DFT results

stannite-type CZGeS, p-type carriers by PBEsol on HSE06 bands+SOC => drift mobility at 300 K 88 cm²/(V s), weighted mobility at 300 K 110 cm²/(V s), diffusion coefficient at 300 K 2.3 cm²/s, momentum relaxation time at 300 K 43 fs, acoustic branches share of resistance to nearest 5 percent 5, conductivity mass at 300 K 0.87 m_e